HSE06+SOC run on SrTiF6 (space group Fm-3m), p-type conduction (remark: The holes are so heavy that they may hop rather than move in bands, which the calculation assumes) finished: Seebeck coefficient at 300 K and a carrier concentration of 1e+18 cm⁻³ = 850 μV K⁻¹, Seebeck coefficient at 300 K and a carrier concentration of 1e+19 cm⁻³ = 651 μV K⁻¹, Seebeck coefficient at 300 K and a carrier concentration of 1e+20 cm⁻³ = 453 μV K⁻¹, Seebeck coefficient at 300 K and a carrier concentration of 1e+21 cm⁻³ = 255 μV K⁻¹
r2SCAN+SOC run on HgTe (space group F-43m), p-type conduction (remark: The undoped crystal's own electrons and holes change the coefficient by 10 μV/K or more up to 10¹⁹ per cm³ at 300 K, up to 10¹⁹ at 600 K and up to 10²⁰ at 900 K, and the second set's often at heavier doping and lower temperature too. Those values, of which some even have their sign reversed, hang on the gap, and on giving electrons and holes the same relaxation time. r2SCAN can close a real gap. HSE06 gives these bands no gap) finished: Seebeck coefficient at 300 K and a carrier concentration of 1e+18 cm⁻³ = -20 μV K⁻¹, Seebeck coefficient at 300 K and a carrier concentration of 1e+19 cm⁻³ = 131 μV K⁻¹, Seebeck coefficient at 300 K and a carrier concentration of 1e+20 cm⁻³ = 82 μV K⁻¹, Seebeck coefficient at 300 K and a carrier concentration of 1e+21 cm⁻³ = 26 μV K⁻¹
HSE06+SOC run on K3ReO2(CN)4 (space group P-1), CB electrons (remark: The electrons are so heavy that they may hop rather than move in bands, which the calculation assumes) finished: Seebeck coefficient at 300 K and a carrier concentration of 1e+18 cm⁻³ = -752 μV K⁻¹, Seebeck coefficient at 300 K and a carrier concentration of 1e+19 cm⁻³ = -553 μV K⁻¹, Seebeck coefficient at 300 K and a carrier concentration of 1e+20 cm⁻³ = -354 μV K⁻¹, Seebeck coefficient at 300 K and a carrier concentration of 1e+21 cm⁻³ = -149 μV K⁻¹
r2SCAN+SOC run on LiMg2RuH7 (space group P6_3/mmc), CB electrons finished: Seebeck coefficient at 300 K and a carrier concentration of 1e+18 cm⁻³ = -565 μV K⁻¹, Seebeck coefficient at 300 K and a carrier concentration of 1e+19 cm⁻³ = -367 μV K⁻¹, Seebeck coefficient at 300 K and a carrier concentration of 1e+20 cm⁻³ = -179 μV K⁻¹, Seebeck coefficient at 300 K and a carrier concentration of 1e+21 cm⁻³ = -52 μV K⁻¹
HSE06+SOC run on Y2Ag2Te3Se (space group Cm), holes finished: Seebeck coefficient at 300 K and a carrier concentration of 1e+18 cm⁻³ = 360 μV K⁻¹, Seebeck coefficient at 300 K and a carrier concentration of 1e+19 cm⁻³ = 176 μV K⁻¹, Seebeck coefficient at 300 K and a carrier concentration of 1e+20 cm⁻³ = 58 μV K⁻¹
r2SCAN+SOC run on NaMgBO3 (space group C2/c), p-type conduction finished: Seebeck coefficient at 300 K and a carrier concentration of 1e+18 cm⁻³ = 632 μV K⁻¹, Seebeck coefficient at 300 K and a carrier concentration of 1e+19 cm⁻³ = 434 μV K⁻¹, Seebeck coefficient at 300 K and a carrier concentration of 1e+20 cm⁻³ = 242 μV K⁻¹, Seebeck coefficient at 300 K and a carrier concentration of 1e+21 cm⁻³ = 92 μV K⁻¹
HSE06+SOC run on KAsO2 (space group Pbcm), CB electrons finished: Seebeck coefficient at 300 K and a carrier concentration of 1e+18 cm⁻³ = -704 μV K⁻¹, Seebeck coefficient at 300 K and a carrier concentration of 1e+19 cm⁻³ = -506 μV K⁻¹, Seebeck coefficient at 300 K and a carrier concentration of 1e+20 cm⁻³ = -311 μV K⁻¹, Seebeck coefficient at 300 K and a carrier concentration of 1e+21 cm⁻³ = -135 μV K⁻¹
HSE06+SOC run on ScNb3(PO4)6 (space group R3), CB electrons (remark: The electrons are so heavy that they may hop rather than move in bands, which the calculation assumes) finished: Seebeck coefficient at 300 K and a carrier concentration of 1e+18 cm⁻³ = -730 μV K⁻¹, Seebeck coefficient at 300 K and a carrier concentration of 1e+19 cm⁻³ = -531 μV K⁻¹, Seebeck coefficient at 300 K and a carrier concentration of 1e+20 cm⁻³ = -332 μV K⁻¹, Seebeck coefficient at 300 K and a carrier concentration of 1e+21 cm⁻³ = -131 μV K⁻¹
HSE06+SOC run on La(H2PO2)3 (space group P-1), holes finished: Seebeck coefficient at 300 K and a carrier concentration of 1e+18 cm⁻³ = 623 μV K⁻¹, Seebeck coefficient at 300 K and a carrier concentration of 1e+19 cm⁻³ = 425 μV K⁻¹, Seebeck coefficient at 300 K and a carrier concentration of 1e+20 cm⁻³ = 232 μV K⁻¹, Seebeck coefficient at 300 K and a carrier concentration of 1e+21 cm⁻³ = 70 μV K⁻¹
HSE06+SOC run on ordered SnSe0.5S1.5 (space group Cm), CB electrons finished: Seebeck coefficient at 300 K and a carrier concentration of 1e+18 cm⁻³ = -537 μV K⁻¹, Seebeck coefficient at 300 K and a carrier concentration of 1e+19 cm⁻³ = -341 μV K⁻¹, Seebeck coefficient at 300 K and a carrier concentration of 1e+20 cm⁻³ = -162 μV K⁻¹, Seebeck coefficient at 300 K and a carrier concentration of 1e+21 cm⁻³ = -44 μV K⁻¹
DFT-HSE06 run on orthorhombic Y2W3O12, CB electrons finished: Seebeck coefficient at 300 K and a carrier concentration of 1e+18 cm⁻³ = -598 μV K⁻¹, Seebeck coefficient at 300 K and a carrier concentration of 1e+19 cm⁻³ = -400 μV K⁻¹, Seebeck coefficient at 300 K and a carrier concentration of 1e+20 cm⁻³ = -203 μV K⁻¹
HSE06+SOC run on Li2NbO3 (space group C2/m), p-type conduction finished: Seebeck coefficient at 300 K and a carrier concentration of 1e+18 cm⁻³ = 622 μV K⁻¹, Seebeck coefficient at 300 K and a carrier concentration of 1e+19 cm⁻³ = 425 μV K⁻¹, Seebeck coefficient at 300 K and a carrier concentration of 1e+20 cm⁻³ = 234 μV K⁻¹, Seebeck coefficient at 300 K and a carrier concentration of 1e+21 cm⁻³ = 86 μV K⁻¹
r2SCAN+SOC run on NbSe2Br2 (space group P-1), holes (remark: The undoped crystal's own electrons and holes change the coefficient by 10 μV/K or more up to 10¹⁸ per cm³ at 900 K, and the second set's often at heavier doping and lower temperature too. Those values hang on the gap, and on giving electrons and holes the same relaxation time. r2SCAN usually makes a gap too narrow. HSE06 gives these bands a gap of 1.84 eV) finished: Seebeck coefficient at 300 K and a carrier concentration of 1e+18 cm⁻³ = 644 μV K⁻¹, Seebeck coefficient at 300 K and a carrier concentration of 1e+19 cm⁻³ = 446 μV K⁻¹, Seebeck coefficient at 300 K and a carrier concentration of 1e+20 cm⁻³ = 251 μV K⁻¹, Seebeck coefficient at 300 K and a carrier concentration of 1e+21 cm⁻³ = 81 μV K⁻¹
HSE06+SOC run on TlAlO2 (space group Fd-3m), p-type conduction finished: Seebeck coefficient at 300 K and a carrier concentration of 1e+18 cm⁻³ = 760 μV K⁻¹, Seebeck coefficient at 300 K and a carrier concentration of 1e+19 cm⁻³ = 561 μV K⁻¹, Seebeck coefficient at 300 K and a carrier concentration of 1e+20 cm⁻³ = 363 μV K⁻¹, Seebeck coefficient at 300 K and a carrier concentration of 1e+21 cm⁻³ = 166 μV K⁻¹
HSE06+SOC run on Ba3B6O11F2 (space group P2_1), CB electrons finished: Seebeck coefficient at 300 K and a carrier concentration of 1e+18 cm⁻³ = -435 μV K⁻¹, Seebeck coefficient at 300 K and a carrier concentration of 1e+19 cm⁻³ = -242 μV K⁻¹, Seebeck coefficient at 300 K and a carrier concentration of 1e+20 cm⁻³ = -86 μV K⁻¹
HSE06+SOC run on In2GeSe (space group I-42d), p-type conduction finished: Seebeck coefficient at 300 K and a carrier concentration of 1e+18 cm⁻³ = 532 μV K⁻¹, Seebeck coefficient at 300 K and a carrier concentration of 1e+19 cm⁻³ = 339 μV K⁻¹, Seebeck coefficient at 300 K and a carrier concentration of 1e+20 cm⁻³ = 174 μV K⁻¹, Seebeck coefficient at 300 K and a carrier concentration of 1e+21 cm⁻³ = 60 μV K⁻¹
r2SCAN+SOC run on LaTiAsO2 (space group Cmcm), CB electrons (remark: The undoped crystal's own electrons and holes change the coefficient by 10 μV/K or more up to 10¹⁹ per cm³ at 300 K, up to 10²⁰ at 600 K and up to 10²⁰ at 900 K, and the second set's often at heavier doping and lower temperature too. Those values hang on the overlap, and on giving electrons and holes the same relaxation time. r2SCAN can close a real gap. HSE06 gives these bands a gap of 0.04 eV) finished: Seebeck coefficient at 300 K and a carrier concentration of 1e+18 cm⁻³ = -34 μV K⁻¹, Seebeck coefficient at 300 K and a carrier concentration of 1e+19 cm⁻³ = -56 μV K⁻¹, Seebeck coefficient at 300 K and a carrier concentration of 1e+20 cm⁻³ = -97 μV K⁻¹, Seebeck coefficient at 300 K and a carrier concentration of 1e+21 cm⁻³ = -22 μV K⁻¹
r2SCAN+SOC run on SmCuP2 (space group I4/mmm), CB electrons (remark: The undoped crystal's own electrons and holes change the coefficient by 10 μV/K or more up to 10²¹ per cm³ at 300 K, up to 10²¹ at 600 K and up to 10²¹ at 900 K, and the second set's often at heavier doping and lower temperature too. Those values, of which some even have their sign reversed, hang on the overlap, and on giving electrons and holes the same relaxation time. r2SCAN can close a real gap. In the DFT code and without spin-orbit coupling, HSE06 gives these bands no gap) finished: Seebeck coefficient at 300 K and a carrier concentration of 1e+18 cm⁻³ = -1 μV K⁻¹, Seebeck coefficient at 300 K and a carrier concentration of 1e+19 cm⁻³ = -1 μV K⁻¹, Seebeck coefficient at 300 K and a carrier concentration of 1e+20 cm⁻³ = 0 μV K⁻¹, Seebeck coefficient at 300 K and a carrier concentration of 1e+21 cm⁻³ = 2 μV K⁻¹
HSE06+SOC run on K2S5 (space group P2_12_12_1), CB electrons finished: Seebeck coefficient at 300 K and a carrier concentration of 1e+18 cm⁻³ = -572 μV K⁻¹, Seebeck coefficient at 300 K and a carrier concentration of 1e+19 cm⁻³ = -376 μV K⁻¹, Seebeck coefficient at 300 K and a carrier concentration of 1e+20 cm⁻³ = -195 μV K⁻¹, Seebeck coefficient at 300 K and a carrier concentration of 1e+21 cm⁻³ = -56 μV K⁻¹
HSE06+SOC run on LiScO2 (space group I41/amd), holes finished: Seebeck coefficient at 300 K and a carrier concentration of 1e+18 cm⁻³ = 710 μV K⁻¹, Seebeck coefficient at 300 K and a carrier concentration of 1e+19 cm⁻³ = 512 μV K⁻¹, Seebeck coefficient at 300 K and a carrier concentration of 1e+20 cm⁻³ = 317 μV K⁻¹, Seebeck coefficient at 300 K and a carrier concentration of 1e+21 cm⁻³ = 144 μV K⁻¹
HSE06+SOC run on karrooite (MgTi2O5) (space group Cmcm), holes finished: Seebeck coefficient at 300 K and a carrier concentration of 1e+18 cm⁻³ = 625 μV K⁻¹, Seebeck coefficient at 300 K and a carrier concentration of 1e+19 cm⁻³ = 429 μV K⁻¹, Seebeck coefficient at 300 K and a carrier concentration of 1e+20 cm⁻³ = 248 μV K⁻¹, Seebeck coefficient at 300 K and a carrier concentration of 1e+21 cm⁻³ = 135 μV K⁻¹
DFT-HSE06 run on Pr2Ti2O5S2 (space group I4/mmm), electrons finished: Seebeck coefficient at 300 K and a carrier concentration of 1e+18 cm⁻³ = -560 μV K⁻¹, Seebeck coefficient at 300 K and a carrier concentration of 1e+19 cm⁻³ = -362 μV K⁻¹, Seebeck coefficient at 300 K and a carrier concentration of 1e+20 cm⁻³ = -171 μV K⁻¹, Seebeck coefficient at 300 K and a carrier concentration of 1e+21 cm⁻³ = -30 μV K⁻¹
HSE06+SOC run on Ag2Si2O5 (space group Pbcn), p-type conduction finished: Seebeck coefficient at 300 K and a carrier concentration of 1e+18 cm⁻³ = 690 μV K⁻¹, Seebeck coefficient at 300 K and a carrier concentration of 1e+19 cm⁻³ = 492 μV K⁻¹, Seebeck coefficient at 300 K and a carrier concentration of 1e+20 cm⁻³ = 298 μV K⁻¹, Seebeck coefficient at 300 K and a carrier concentration of 1e+21 cm⁻³ = 129 μV K⁻¹
HSE06+SOC run on Cs2PdH4 (space group P4_2/mnm), CB electrons finished: Seebeck coefficient at 300 K and a carrier concentration of 1e+18 cm⁻³ = -558 μV K⁻¹, Seebeck coefficient at 300 K and a carrier concentration of 1e+19 cm⁻³ = -362 μV K⁻¹, Seebeck coefficient at 300 K and a carrier concentration of 1e+20 cm⁻³ = -181 μV K⁻¹, Seebeck coefficient at 300 K and a carrier concentration of 1e+21 cm⁻³ = -69 μV K⁻¹